PET-OMAD-S (machine-learned potential) predicts that In2GaAl2Sb5 (I-4m2) has a unit cell volume of 621.8 Å³, a number of atoms in the cell of 20 and a volume per atom of 31.09 Å³.
r2SCAN+rVV10 gives Ga2PSb (I-42d, tetragonal) a unit cell volume of 381.6 Å³ and a number of formula units Z of 4.
PBE predicts that Fe3Si (Fm-3m) has a unit cell volume (Z = 4) of 175.8 Å³.
r2SCAN+D3(BJ) predicts that HfPtSSe3Te2Zr (Cm, monoclinic) has a cell volume of 453.7 Å³ and a number of formula units Z of 2.
MACE-MPA-0 (machine-learned potential) predicts that ilmenite-type AgO3Sb has a unit cell volume (hexagonal axes) of 429.4 Å³ and a number of formula units Z of 6.
r2SCAN+rVV10 predicts that Co3Sc2Ta (P-3m1, trigonal) has a conventional cell volume of 89.28 Å³ and a number of atoms in the cell of 6.
r2SCAN+rVV10 gives half-Heusler IrSbTi a unit-cell volume (Z = 4) of 229.2 Å³ and a volume per atom of 19.10 Å³.
PET-OMAD-S (machine-learned potential) gives cubic Mg2Si a unit cell volume of 252.7 Å³ and a number of atoms in the cell of 12.
SevenNet-l3i5 (machine-learned potential) gives Sb4Si2Sr3 (C2/c, monoclinic) a volume of the unit cell of 1178 Å³, a number of atoms in the cell of 36 and a volume per atom of 32.72 Å³.
r2SCAN+rVV10 predicts that KUI6 (C2/m) has a cell volume V (Z = 2) of 735.5 Å³.
PET-OMat-S (machine-learned potential) gives Al4Co5RuTiW (Pmmm, orthorhombic) a unit cell volume (Z = 1) of 152.4 Å³.
r²SCAN predicts that Ag5Mn (Cmmm, orthorhombic) has a cell volume of 204.9 Å³ and a number of atoms in the cell of 12.